Computed values

According to r²SCAN+rVV10, a film of NbSe₃(10-1) (P2₁/m) on W(100) (Im-3m), fit 2 has a work of separation of 2.66 J/m², a shortest film–substrate distance of 2.49 Å and a contact potential across the interface of 0.342 eV.
According to r2SCAN, Gd₃Mg₃HgGa₂ (space group P-62m) has a V_zz at the Gd nucleus of -11.0 ×10²¹ V/m², an EFG asymmetry parameter η at the Gd site of 0.90, a modulus of the gadolinium nuclear quadrupole coupling e²Qq/h of 338 MHz, a max. NQR freq. (Gd) of 190 MHz and a V_zz at the Mg nucleus of 0.04 ×10²¹ V/m².
According to r2SCAN, Pt6InGa (space group P4/mmm) has a 4s-projected electron count per Ga site in the occupied bands of 1.3, an occupied Ga 4s band centre relative to E_F of -6.71 eV, a 4p-projected electron count per Ga site in the occupied bands of 2.1 and an occupied Ga 4p band centre relative to E_F of -4.94 eV.
According to r2SCAN, Pd₂Zn₂In (space group P4/mbm) has a ρ × λ (worst axis) of 12.6 ×10⁻¹⁶ Ω m².
At the r2SCAN level, Zr₂TiZnN (space group P4/mmm) shows a 4d-projected electron count per Zr site in the occupied bands of 3.1, an occupied Zr 4d band centre relative to E_F of -2.12 eV, a 3d-projected electron count per Ti site in the occupied bands of 2.8, an occupied Ti 3d band centre relative to E_F of -1.85 eV, a 3d-projected electron count per Zn site in the occupied bands of 9.9 and an occupied Zn 3d band centre relative to E_F of -7.04 eV.
At the r²SCAN with HSE06 band edges level, an aluminum atom occupying a tin lattice site in Cu₂CdSnSe₃S (space group Cm) (at the defect's most favorable μ limit) shows a formation energy E_f of the defect with charge 0 for a Fermi level at the top of the valence band of 1.12 eV and a formation energy E_f of the defect with charge -1 for a Fermi level at the top of the valence band of 1.16 eV.
At the HSE06 level, an oxygen monovacancy in AgCuAl₂O₄ (space group P-6m2) (2g (0, 0, 0.18)) (remark: further charges may be stable) shows an E(+/2+) - E_VBM of 0.12 eV, an E_CBM - E(+/2+) of 2.22 eV, an E(0/+) - E_VBM of 0.62 eV and an E_CBM - E(0/+) of 1.72 eV.
At the r2SCAN level, Sr2PuHfO6 (space group C2/m) shows a ΔH_f of -3.47 eV atom⁻¹.
According to r2SCAN, Ti₅Mo (space group P4/mmm) has an imaginary part of the interband dielectric function at 0.5 eV of 78, an imaginary part of the interband dielectric function at 0.75 eV of 59, an imaginary part of the interband dielectric function at 1 eV of 44, an imaginary part of the interband dielectric function at 1.25 eV of 31, an imaginary part of the interband dielectric function at 1.5 eV of 21 and an imaginary part of the interband dielectric function at 2 eV of 17.
At the r²SCAN+rVV10 level, BaZnSn₂F₈ (space group P-1) shows an electron effective mass of 0.98 m0.
According to r²SCAN+U, FeBrO₂ (space group P2/c) has a 3d-projected electron count per Fe site in the occupied bands of 5.6, a Fe 3d-band center vs. VBM (occupied states) of -7.69 eV, a 4p-projected electron count per Br site in the occupied bands of 4.6, a Br 4p-band center vs. VBM (occupied states) of -3.32 eV, a 2p-projected electron count per O site in the occupied bands of 5.0 and an O 2p-band center vs. VBM (occupied states) of -4.78 eV.
According to r²SCAN+rVV10 with HSE06 band edges, a nitrogen atom occupying a sulfur lattice site in GeSb₄S₇ (space group P2₁/m) (2e (0.26, 0.25, 0.46), under optimal growth conditions for forming this defect) has a formation energy with the Fermi level at midgap of 2.16 eV.